{"compound": "CdBeS2", "space_group": "P-4m2", "system": "evaluated at temperature T = 300 K", "method": "r2SCAN meta-GGA", "lattice thermal conductivity κL in the a direction [W/(m K)]": 15, "b-axis lattice thermal conductivity [W/(m K)]": 15, "phonon thermal conductivity parallel to c [W/(m K)]": 11}
{"compound": "Ba2SrB2S6", "space_group": "C2/m", "system": "evaluated at temperature T = 300 K", "method": "r²SCAN+rVV10", "phononic part of the thermal conductivity [W/(m K)]": 1.1, "lattice thermal conductivity without isotope scattering [W/(m K)]": 1.1, "κ_lat (grain size 100 nm) [W/(m K)]": 0.85, "lattice heat diffusivity [mm²/s]": 0.78, "volumetric heat capacity at constant volume [MJ/(m³ K)]": 1.41, "heat-capacity-weighted anharmonic phonon linewidth as a percentage of frequency": 4.7}
{"compound": "CeCr(BO3)2", "space_group": "R-3", "system": "at 600 K", "method": "r²SCAN+U", "phononic part of the thermal conductivity [W/(m K)]": 3.5, "lattice thermal conductivity without isotope scattering [W/(m K)]": 3.5, "κ_lat (grain size 100 nm) [W/(m K)]": 2.8, "lattice heat diffusivity [mm²/s]": 1.1, "volumetric heat capacity at constant volume [MJ/(m³ K)]": 3.22, "heat-capacity-weighted anharmonic phonon linewidth as a percentage of frequency": 3.5}
{"compound": "BiAsTeSe2", "space_group": "R3m", "system": "evaluated at temperature T = 300 K", "method": "r²SCAN+rVV10", "lattice thermal conductivity κL in the a direction [W/(m K)]": 1.8, "b-axis lattice thermal conductivity [W/(m K)]": 1.8, "phonon thermal conductivity parallel to c [W/(m K)]": 0.63}
{"compound": "SiSeS", "space_group": "Cmmm", "system": "evaluated at temperature T = 600 K", "method": "r²SCAN+rVV10", "phononic part of the thermal conductivity [W/(m K)]": 3.3, "lattice thermal conductivity without isotope scattering [W/(m K)]": 3.4, "κ_lat (grain size 100 nm) [W/(m K)]": 3.0, "lattice heat diffusivity [mm²/s]": 2.1, "volumetric heat capacity at constant volume [MJ/(m³ K)]": 1.60, "heat-capacity-weighted anharmonic phonon linewidth as a percentage of frequency": 2.9}
{"compound": "iron(II) sulfide", "space_group": "Cmme", "system": "evaluated at temperature T = 600 K", "method": "r²SCAN+rVV10", "phononic part of the thermal conductivity [W/(m K)]": 5.9, "lattice thermal conductivity without isotope scattering [W/(m K)]": 5.9, "κ_lat (grain size 100 nm) [W/(m K)]": 4.3, "lattice heat diffusivity [mm²/s]": 2.7, "volumetric heat capacity at constant volume [MJ/(m³ K)]": 2.19, "heat-capacity-weighted anharmonic phonon linewidth as a percentage of frequency": 2.2}
{"compound": "nickel carbonate", "space_group": "R-3c", "system": "evaluated at temperature T = 600 K", "method": "r²SCAN+U", "lattice thermal conductivity κL in the a direction [W/(m K)]": 7.0, "b-axis lattice thermal conductivity [W/(m K)]": 7.0, "phonon thermal conductivity parallel to c [W/(m K)]": 6.7}
{"compound": "BaIn2Te2S2", "space_group": "Cccm", "system": "evaluated at temperature T = 600 K", "method": "r²SCAN+rVV10", "lattice thermal conductivity κL in the a direction [W/(m K)]": 1.0, "b-axis lattice thermal conductivity [W/(m K)]": 0.58, "phonon thermal conductivity parallel to c [W/(m K)]": 0.51}
{"compound": "SrCd2P2", "space_group": "P-3m1", "system": "evaluated at temperature T = 300 K", "method": "r2SCAN meta-GGA", "phononic part of the thermal conductivity [W/(m K)]": 4.1, "lattice thermal conductivity without isotope scattering [W/(m K)]": 4.2, "κ_lat (grain size 100 nm) [W/(m K)]": 2.6, "lattice heat diffusivity [mm²/s]": 2.5, "volumetric heat capacity at constant volume [MJ/(m³ K)]": 1.63, "heat-capacity-weighted anharmonic phonon linewidth as a percentage of frequency": 1.8}
{"compound": "La(CN2)F", "space_group": "P2_1/m", "system": "evaluated at temperature T = 600 K", "method": "r2SCAN meta-GGA", "lattice thermal conductivity κL in the a direction [W/(m K)]": 1.8, "b-axis lattice thermal conductivity [W/(m K)]": 1.8, "phonon thermal conductivity parallel to c [W/(m K)]": 1.9}
{"compound": "PtAlCrO6", "space_group": "P4_2nm", "system": "evaluated at temperature T = 300 K", "method": "r2SCAN meta-GGA", "remark": "metallic, and in good metals electrons carry most of the heat; the lattice part leaves out scattering by electrons, so may be too high", "lattice thermal conductivity κL in the a direction [W/(m K)]": 28, "b-axis lattice thermal conductivity [W/(m K)]": 28, "phonon thermal conductivity parallel to c [W/(m K)]": 38}
{"compound": "Mg2AsN3", "space_group": "Cmc2_1", "system": "evaluated at temperature T = 300 K", "method": "r2SCAN meta-GGA", "lattice thermal conductivity κL in the a direction [W/(m K)]": 40, "b-axis lattice thermal conductivity [W/(m K)]": 41, "phonon thermal conductivity parallel to c [W/(m K)]": 49}
{"compound": "double perovskite Ba2HoRuO6", "system": "evaluated at temperature T = 600 K", "method": "r2SCAN meta-GGA", "phononic part of the thermal conductivity [W/(m K)]": 3.2, "lattice thermal conductivity without isotope scattering [W/(m K)]": 3.2, "κ_lat (grain size 100 nm) [W/(m K)]": 2.7, "lattice heat diffusivity [mm²/s]": 1.2, "volumetric heat capacity at constant volume [MJ/(m³ K)]": 2.71, "heat-capacity-weighted anharmonic phonon linewidth as a percentage of frequency": 4.2}
{"compound": "MoTe2", "space_group": "P-6m2", "system": "at 600 K", "method": "r²SCAN+rVV10", "phononic part of the thermal conductivity [W/(m K)]": 8.7, "lattice thermal conductivity without isotope scattering [W/(m K)]": 9.0, "κ_lat (grain size 100 nm) [W/(m K)]": 5.5, "lattice heat diffusivity [mm²/s]": 5.6, "volumetric heat capacity at constant volume [MJ/(m³ K)]": 1.57, "heat-capacity-weighted anharmonic phonon linewidth as a percentage of frequency": 0.90}
{"compound": "Ga7AlP8", "space_group": "F-43m", "system": "at 300 K", "method": "r2SCAN meta-GGA", "phononic part of the thermal conductivity [W/(m K)]": 63, "lattice thermal conductivity without isotope scattering [W/(m K)]": 67, "κ_lat (grain size 100 nm) [W/(m K)]": 13, "lattice heat diffusivity [mm²/s]": 36, "volumetric heat capacity at constant volume [MJ/(m³ K)]": 1.76, "heat-capacity-weighted anharmonic phonon linewidth as a percentage of frequency": 0.59}
{"compound": "CmHBr2", "space_group": "P6_3/mmc", "system": "evaluated at temperature T = 300 K", "method": "r²SCAN+rVV10", "phononic part of the thermal conductivity [W/(m K)]": 8.1, "lattice thermal conductivity without isotope scattering [W/(m K)]": 8.2, "κ_lat (grain size 100 nm) [W/(m K)]": 5.1, "lattice heat diffusivity [mm²/s]": 5.8, "volumetric heat capacity at constant volume [MJ/(m³ K)]": 1.39, "heat-capacity-weighted anharmonic phonon linewidth as a percentage of frequency": 1.1}